compound	space group	system	method	remark	result
rhombohedral Sc<sub>3</sub>GaO<sub>6</sub>	R-3, No. 148	-	ensemble Monte Carlo (on r2SCAN's valleys corrected by HSE06)	with couplings borrowed from higher states, still rising where the simulation ends	maximum drift velocity of electrons 0.40 10⁷ cm/s
tetragonal SiS<sub>2</sub>	P4<sub>2</sub>/nmc, No. 137	bands: hse06, direction: fastest, kelvin: 300, field: 20, length: 50	ensemble Monte Carlo (on r2SCAN's valleys corrected by HSE06)	-	maximum drift velocity of electrons 1.84 10⁷ cm/s; field at which electrons reach 90% of their maximum velocity 140 kV/cm; field at the electrons' peak velocity 200 kV/cm; fall of the electrons' velocity between the field of its maximum and twice that field 20 %; drift velocity of electrons at 20 kV/cm 0.50 10⁷ cm/s; mean energy of electrons at 20 kV/cm 0.044 eV
orthorhombic ordered In<sub>0.5</sub>Ga<sub>0.5</sub>P	Pmn2<sub>1</sub>, No. 31	bands: hse06, direction: fastest, kelvin: 300, field: 20, length: 50	ensemble Monte Carlo (on r2SCAN's valleys corrected by HSE06)	-	maximum drift velocity of electrons 1.65 10⁷ cm/s; field at which electrons reach 90% of their maximum velocity 20 kV/cm; field at the electrons' peak velocity 31 kV/cm; fall of the electrons' velocity between the field of its maximum and twice that field 21 %; drift velocity of electrons at 20 kV/cm 1.47 10⁷ cm/s; mean energy of electrons at 20 kV/cm 0.087 eV
orthorhombic ordered In<sub>0.5</sub>Al<sub>0.5</sub>P	Pmn2<sub>1</sub>, No. 31	bands: hse06, direction: fastest, kelvin: 300, field: 100, length: 50	ensemble Monte Carlo (on r2SCAN's valleys corrected by HSE06)	-	maximum drift velocity of electrons 1.29 10⁷ cm/s; field at which electrons reach 90% of their maximum velocity 37 kV/cm; fall of the electrons' velocity between the field of its maximum and twice that field 11 %; drift velocity of electrons at 100 kV/cm 1.21 10⁷ cm/s; mean energy of electrons at 100 kV/cm 0.233 eV; mean velocity of electrons over their first 50 nm at 100 kV/cm 1.56 10⁷ cm/s